DFT results

| Formula | Space group | Theory | Result |
|---|---|---|---|
| Ti3CN2 | Cm, monoclinic | DFT-r2SCAN | cell volume V (Z = 2) 120.6 Å³; volume per atom 10.05 Å³ |
| TlBiO2 | C2/c, monoclinic | DFT-r2SCAN | cell volume V 350.9 Å³; number of atoms in the cell 16 |
| Sc4AgHg2In | R-3m, rhombohedral | DFT-PBEsol | cell volume V (hexagonal axes) 497.9 Å³; number of atoms in the cell 24 |
| X2-scandium oxyorthosilicate | - | r2SCAN0 | cell volume V 740.5 Å³; number of formula units Z 8 |